DFT results

## tetragonal BiOCl (001) deposited on tetragonal TmOI (001)
r2SCAN+rVV10 with HSE06 band edges results
remark: 4f levels left out
valence band step from TmOI to BiOCl: -1.57 eV
conduction band step from TmOI to BiOCl: -2.22 eV